Formula	Symmetry	Functional	Result
Hf3TiO8	I-42m	PBEsol	unit cell volume 255.8 Å³; number of atoms in the cell 24
V4W3Al	Im-3m	r2SCAN	unit cell volume (16 atoms) 229.6 Å³; volume per atom 14.35 Å³
MoSSe	Pm	PBE+D3(BJ)	unit cell volume (12 atoms) 221.8 Å³
CeTi2Si2C	P4/mmm	r2SCAN	unit cell volume 98.76 Å³; number of formula units Z 1; volume per atom 16.46 Å³
Zn2PtO4	Imma	r2SCAN	unit cell volume 313.3 Å³; number of atoms in the cell 28
EuSmCo5Zn2	R-3m	PBE+U	unit cell volume (hexagonal axes, Z = 6) 846.2 Å³; volume per atom 15.67 Å³
ThMn2Si2	I4/mmm	PBE	unit cell volume 165.2 Å³; number of atoms in the cell 10
K2NaAs	P63/mmc	r²SCAN+rVV10	unit cell volume (Z = 2) 253.0 Å³
Mn8Si	Fmm2	r2SCAN	unit cell volume 485.6 Å³; number of formula units Z 4
Y3TaO7	Cmme	PBE	unit cell volume 576.5 Å³; number of formula units Z 4
Ga5BP6	Cm	PBEsol	unit cell volume 442.0 Å³; number of atoms in the cell 24
RbAgSe	Cmcm	r²SCAN+rVV10	unit cell volume 373.3 Å³; number of formula units Z 4